Computed values

[r2SCAN+U] triclinic Co1 O8 Rb1 Se2 (space group No. 2): total magnetic moment per atom = 0.33 μ_B/atom
[DFT (r2SCAN)] cubic lead(II) titanate: total magnetic moment per atom = 0.00 μ_B/atom
[DFT (r2SCAN)] ilmenite AgSbO3 (space group R-3): total magnetic moment per atom = 0.00 μ_B/atom
[optB88-vdW] ScRuCo2C (space group P4/mmm): total magnetic moment per atom = 0.19 μ_B/atom
[DFT (r2SCAN)] monoclinic Al3 Eu1 La1 O7 (space group No. 4): total magnetic moment per atom = 0.58 μ_B/atom
[DFT (r2SCAN)] ThMg27B56 (space group P6/m): total magnetic moment per atom = 0.00 μ_B/atom
[DFT (r2SCAN)] tetragonal Al3 Mn1 Ru2 (space group No. 123): total magnetic moment per atom = 0.00 μ_B/atom
[r2SCAN+rVV10] Ca2Eu2Mg2N (space group I41/amd): total magnetic moment per atom = 2.12 μ_B/atom